Simulation summary

HfSnSe4 (C2/m)
functional: PBE+D3(BJ)
unit-cell volume (Z = 4): 603.1 Å³
volume per atom: 25.13 Å³

B2 YCu
functional: GGA-PBE
unit cell volume (Z = 1): 42.18 Å³

CsRu2AsP (#63)
functional: GGA-PBEsol
unit-cell volume: 458.3 Å³
number of formula units Z: 4

CrTaN2 (#123)
functional: SevenNet-0 (machine-learned potential)
conventional cell volume (4 atoms): 39.61 Å³

Cs3RbSe2 (#72)
functional: GGA-PBEsol
unit cell volume: 1109 Å³
number of formula units Z: 4

L12 Pd3Pt
functional: SevenNet-0 (machine-learned potential)
cell volume: 61.97 Å³
number of atoms in the cell: 4

HfZr2SiO8 (#38)
functional: r²SCAN
unit cell volume: 258.1 Å³
number of atoms in the cell: 24

ReRhCoSi (#216)
functional: HSE
unit cell volume (16 atoms): 214.8 Å³

CsCuSe4 (#19)
functional: r²SCAN
unit-cell volume: 726.2 Å³
number of formula units Z: 4

TaW4Si10 (#139)
functional: r²SCAN
conventional cell volume (Z = 2): 408.3 Å³

Ca2LaPaSe6 (#146)
functional: r2SCAN+rVV10
volume of the conventional unit cell (hexagonal axes): 909.0 Å³
number of atoms in the cell: 30
volume per atom: 30.30 Å³

ScAlAs2 (#122)
functional: HSE06+D3
unit cell volume (Z = 4): 392.3 Å³

GaB4P4Sb (#44)
functional: GGA-PBEsol
conventional cell volume (Z = 2): 284.3 Å³
volume per atom: 14.22 Å³

Rb2GaCl7 (P21/m)
functional: r²SCAN
unit-cell volume: 628.8 Å³
number of atoms in the cell: 20

Na2Ba3PaS6 (#12)
functional: r2SCAN+rVV10
unit cell volume (Z = 2): 669.1 Å³
volume per atom: 27.88 Å³

CaAlSiN3 (P21)
functional: HSEsol
conventional cell volume (12 atoms): 137.9 Å³

YGaAl4N6 (#156)
functional: GGA-PBE
unit cell volume: 143.5 Å³
number of atoms in the cell: 12

CdHgSTe (#160)
functional: GGA-PBEsol
volume of the unit cell (hexagonal axes): 354.5 Å³
number of atoms in the cell: 12

V3W3N4 (#99)
functional: PET-MAD-S 1.6 (machine-learned potential)
unit-cell volume (Z = 1): 104.3 Å³

Bi4S4Br3Cl (#6)
functional: PBE+D3(BJ)
unit cell volume: 317.3 Å³
number of formula units Z: 1

Zr2Ti4Cu3N3 (C2/c)
functional: r²SCAN
volume of the conventional unit cell (Z = 4): 621.6 Å³

Sc3In2GaN6 (#156)
functional: PET-OMAD-S (machine-learned potential)
unit cell volume (12 atoms): 136.0 Å³

B6NP5 (#25)
functional: GGA-PBEsol
unit cell volume (Z = 1): 126.7 Å³

Ba2MgZrS5 (#36)
functional: r2SCAN+rVV10
volume of the unit cell: 910.4 Å³
number of atoms in the cell: 36
volume per atom: 25.29 Å³